Computed values

| Formula | Space group | Theory | Result |
|---|---|---|---|
| tetragonal La₂Pd₄Ga₃Sn | No. 115 | r2SCAN | states at the Fermi level per eV per atom of its element (La 5d) 0.84; states at the Fermi level per eV per atom of its element (La 4f) 0.089; states at the Fermi level per eV per atom of its element (Pd 4d) 0.23; states at the Fermi level per eV per atom of its element (Ga 4s) 0.061; states at the Fermi level per eV per atom of its element (Ga 4p) 0.67; states at the Fermi level per eV per atom of its element (Sn 5s) 0.025 |
| orthorhombic La₅CoBi₂ | No. 55 | r2SCAN+rVV10 | states at the Fermi level per eV per atom of its element (La 5d) 0.80; states at the Fermi level per eV per atom of its element (La 4f) 0.075; states at the Fermi level per eV per atom of its element (Co 3d) 0.34; states at the Fermi level per eV per atom of its element (Bi 6s) 0.006; states at the Fermi level per eV per atom of its element (Bi 6p) 0.12 |
| Ca4In5Ga2 | P2/m | r2SCAN | states at the Fermi level per eV per atom of its element (Ca 3d) 0.40; states at the Fermi level per eV per atom of its element (In 5s) 0.053; states at the Fermi level per eV per atom of its element (In 5p) 0.44; states at the Fermi level per eV per atom of its element (Ga 4s) 0.049; states at the Fermi level per eV per atom of its element (Ga 4p) 0.49 |
| rhombohedral Ag₃Mn₃TiS₈ | No. 166 | r2SCAN | states at the Fermi level per eV per atom of its element (Ag 4d) 0.075; states at the Fermi level per eV per atom of its element (Mn 3d) 0.24; states at the Fermi level per eV per atom of its element (Ti 3d) 0.61; states at the Fermi level per eV per atom of its element (S 3p) 0.20 |
| ScIr3B2 | P6/mmm | r2SCAN | states at the Fermi level per eV per atom of its element (Sc 3d) 0.33; states at the Fermi level per eV per atom of its element (Ir 5d) 0.12; states at the Fermi level per eV per atom of its element (B 2p) 0.043 |
| monoclinic Sb₂AsP | No. 6 | r2SCAN+rVV10 | states at the Fermi level per eV per atom of its element (Sb 5s) 0.019; states at the Fermi level per eV per atom of its element (Sb 5p) 0.064; states at the Fermi level per eV per atom of its element (As 4s) 0.021; states at the Fermi level per eV per atom of its element (As 4p) 0.079; states at the Fermi level per eV per atom of its element (P 3p) 0.051 |
| hexagonal Zr₅In₃Ga | No. 193 | r2SCAN | states at the Fermi level per eV per atom of its element (Zr 4d) 0.94; states at the Fermi level per eV per atom of its element (In 5s) 0.021; states at the Fermi level per eV per atom of its element (In 5p) 0.36; states at the Fermi level per eV per atom of its element (Ga 4s) 0.006; states at the Fermi level per eV per atom of its element (Ga 4p) 0.15 |
| LaRhGa4Ge2 | P4/mmm | r2SCAN | states at the Fermi level per eV per atom of its element (Ge 4p) 0.18 |